Within r²SCAN+rVV10, Si–La–Ba–O glass (19.7 at.% Si, 9.5 at.% La, 8.7 at.% Ba and 62.2 at.% O) (remark: a learned potential made the glass) is found to have a vibrational entropy at 300 K of 2.48 k_B per atom and a zero-point energy of 79.5 meV/atom. Ga12PdTb4 (space group No. 229) was studied in r²SCAN, harmonic, where its ratio of the lowest phonon gap's upper edge to its lower (1 if there is no gap) by r2SCAN equals 1, its zero-point energy by r2SCAN equals 24.7 meV per atom and its vibrational entropy at 298 K by r2SCAN equals 648 J/(mol K).